Simulation summary

We ran r2SCAN+rVV10 on AgAuSe (Cc) and found that its cell volume (Z = 4) is 296.6 Å³ and its volume per atom is 24.72 Å³.

We ran DFT (r2SCAN) on Mg4Be3S6Se (R3m) and found that its volume of the conventional unit cell (hexagonal axes) is 815.2 Å³ and its number of formula units Z is 3.

We ran BLYP on MgSc2CSn (P4/mmm) and found that its unit cell volume is 94.73 Å³, its number of atoms in the cell is 5 and its volume per atom is 18.95 Å³.

We ran DFT (r2SCAN) on YMgAl (P-62m) and found that its volume of the unit cell is 213.6 Å³ and its number of atoms in the cell is 9.